InBiS2 in R-3m by r²SCAN+rVV10 → Vzz(In) -1.84 ×10²¹ V/m², η of the EFG at In 0.00, In quadrupolar coupling constant CQ (absolute value) 34.4 MHz, In NQR frequency ν_NQR (highest line) 5.73 MHz, η of the EFG at S 0.00
V2Rh9Al in P4/mmm by DFT (r2SCAN) → Vzz(V) 0.30 ×10²¹ V/m², η of the EFG at V 0.00, V quadrupolar coupling constant CQ (absolute value) 0.377 MHz, V NQR frequency ν_NQR (highest line) 0.081 MHz, Vzz(Al) 0.30 ×10²¹ V/m², η of the EFG at Al 0.00